DFT results

We ran AM05 on Al4As3Bi (space group Amm2, no. 38) and found that its cell volume (16 atoms) is 402.1 Å³.
When h-BN (space group P63/mmc, no. 194) is calculated with LDA, the unit cell volume is 34.19 Å³ and the number of formula units Z is 2.
When Na4HgIn2Ga (space group P-4m2, no. 115) is calculated with r2SCAN, the cell volume (8 atoms) is 183.8 Å³.
When Mg3P2O8 (space group Cmce, no. 64) is calculated with PBEsol, the volume of the unit cell (Z = 4) is 513.1 Å³ and the volume per atom is 9.867 Å³.
When Sc2Zr3Ge3B (space group P63/mcm) is calculated with r2SCAN, the volume of the conventional unit cell is 323.5 Å³ and the number of formula units Z is 2.
When In4P3Sb (space group Amm2, no. 38) is calculated with SevenNet-0 (machine-learned potential), the cell volume (16 atoms) is 461.6 Å³ and the volume per atom is 28.85 Å³.
When InGaSSe (space group P3m1) is calculated with PBE+D3(BJ), the unit cell volume is 201.2 Å³ and the number of formula units Z is 2.
We ran Stillinger-Weber (force field) on β-HgS (space group F-43m, no. 216) and found that its volume of the conventional unit cell (8 atoms) is 201.0 Å³.